{"compound": "AcOCl", "space_group": "P4/nmm", "method": "DFT-r2SCAN", "rms displacement at 298 K (Ac, c) [Å]": 0.079, "rms displacement at 298 K (Ac, perpendicular to c) [Å]": 0.072, "rms displacement at 298 K (O, c) [Å]": 0.095, "rms displacement at 298 K (O, perpendicular to c) [Å]": 0.081, "rms displacement at 298 K (Cl, c) [Å]": 0.103, "rms displacement at 298 K (Cl, perpendicular to c) [Å]": 0.117}
{"compound": "AlGaCa2O5", "space_group": "Ima2", "method": "DFT-r2SCAN", "rms displacement at 298 K (Ca, a) [Å]": 0.067, "rms displacement at 298 K (Ca, b) [Å]": 0.077, "rms displacement at 298 K (Ca, c) [Å]": 0.084, "rms displacement at 298 K (Ga, a) [Å]": 0.058, "rms displacement at 298 K (Ga, b) [Å]": 0.069, "rms displacement at 298 K (Ga, c) [Å]": 0.070}
{"compound": "RbGeBr3", "space_group": "Pna21", "method": "r2SCAN+rVV10", "rms displacement at 298 K (Br, a) [Å]": 0.203, "rms displacement at 298 K (Br, b) [Å]": 0.202, "rms displacement at 298 K (Br, c) [Å]": 0.198}
{"compound": "BaCo2Si2O7", "space_group": "C2/c", "method": "r2SCAN+U", "rms displacement at 298 K (Si, a) [Å]": 0.080, "rms displacement at 298 K (Si, b) [Å]": 0.073, "rms displacement at 298 K (Si, c) [Å]": 0.078, "rms displacement at 298 K (O, a) [Å]": 0.110, "rms displacement at 298 K (O, b) [Å]": 0.098, "rms displacement at 298 K (O, c) [Å]": 0.102}
{"compound": "V2Nb2C3", "space_group": "C2/m", "method": "DFT-r2SCAN", "rms displacement at 298 K (Nb, a) [Å]": 0.051, "rms displacement at 298 K (Nb, b) [Å]": 0.049, "rms displacement at 298 K (Nb, c) [Å]": 0.054, "rms displacement at 298 K (V, a) [Å]": 0.056, "rms displacement at 298 K (V, b) [Å]": 0.053, "rms displacement at 298 K (V, c) [Å]": 0.052}
{"compound": "ScFeBa2O5", "space_group": "P21/m", "method": "r2SCAN+U", "rms displacement at 298 K (Ba, a) [Å]": 0.088, "rms displacement at 298 K (Ba, b) [Å]": 0.090, "rms displacement at 298 K (Ba, c) [Å]": 0.085, "rms displacement at 298 K (Fe, a) [Å]": 0.070, "rms displacement at 298 K (Fe, b) [Å]": 0.064, "rms displacement at 298 K (Fe, c) [Å]": 0.066}
{"compound": "K2FeF4", "space_group": "I4/mmm", "method": "r2SCAN+U", "rms displacement at 298 K (K, c) [Å]": 0.110, "rms displacement at 298 K (K, perpendicular to c) [Å]": 0.152, "rms displacement at 298 K (Fe, c) [Å]": 0.101, "rms displacement at 298 K (Fe, perpendicular to c) [Å]": 0.085, "rms displacement at 298 K (F, c) [Å]": 0.145, "rms displacement at 298 K (F, perpendicular to c) [Å]": 0.161}
{"compound": "Ga2Ru", "space_group": "Fddd", "method": "DFT-r2SCAN", "rms displacement at 298 K (Ru, a) [Å]": 0.059, "rms displacement at 298 K (Ru, b) [Å]": 0.058, "rms displacement at 298 K (Ru, c) [Å]": 0.053, "rms displacement at 298 K (Ga, a) [Å]": 0.072, "rms displacement at 298 K (Ga, b) [Å]": 0.079, "rms displacement at 298 K (Ga, c) [Å]": 0.065}
{"compound": "Hf3Sc2N4", "space_group": "P-3m1", "method": "DFT-r2SCAN", "rms displacement at 298 K (Sc, c) [Å]": 0.054, "rms displacement at 298 K (Sc, perpendicular to c) [Å]": 0.055, "rms displacement at 298 K (Hf, c) [Å]": 0.054, "rms displacement at 298 K (Hf, perpendicular to c) [Å]": 0.052, "rms displacement at 298 K (N, c) [Å]": 0.061, "rms displacement at 298 K (N, perpendicular to c) [Å]": 0.060}
{"compound": "NiY2B4O10", "space_group": "P21/c", "method": "r2SCAN+U", "rms displacement at 298 K (B, a) [Å]": 0.057, "rms displacement at 298 K (B, b) [Å]": 0.060, "rms displacement at 298 K (B, c) [Å]": 0.058, "rms displacement at 298 K (O, a) [Å]": 0.060, "rms displacement at 298 K (O, b) [Å]": 0.065, "rms displacement at 298 K (O, c) [Å]": 0.061}
{"compound": "Y7LuO12", "space_group": "I212121", "method": "DFT-r2SCAN", "rms displacement at 298 K (Lu, a) [Å]": 0.061, "rms displacement at 298 K (Lu, b) [Å]": 0.061, "rms displacement at 298 K (Lu, c) [Å]": 0.061, "rms displacement at 298 K (Y, a) [Å]": 0.063, "rms displacement at 298 K (Y, b) [Å]": 0.063, "rms displacement at 298 K (Y, c) [Å]": 0.063}
{"compound": "FeMnF5", "space_group": "C2/c", "method": "r2SCAN+U", "rms displacement at 298 K (Mn, a) [Å]": 0.093, "rms displacement at 298 K (Mn, b) [Å]": 0.096, "rms displacement at 298 K (Mn, c) [Å]": 0.135, "rms displacement at 298 K (Fe, a) [Å]": 0.080, "rms displacement at 298 K (Fe, b) [Å]": 0.090, "rms displacement at 298 K (Fe, c) [Å]": 0.091}
{"compound": "La3CuO2S3", "space_group": "Pnma", "method": "DFT-r2SCAN", "rms displacement at 298 K (O, a) [Å]": 0.082, "rms displacement at 298 K (O, b) [Å]": 0.079, "rms displacement at 298 K (O, c) [Å]": 0.089, "rms displacement at 298 K (S, a) [Å]": 0.084, "rms displacement at 298 K (S, b) [Å]": 0.090, "rms displacement at 298 K (S, c) [Å]": 0.091}